compound & space group & method & cell volume (hexagonal axes, 12 atoms) [Å³] \\
\hline
rhombohedral ordered Sc$_{0.5}$Al$_{0.5}$N & R$\bar{3}$m, No. 166 & PET-OMat-S (machine-learned potential) & 119.9 \\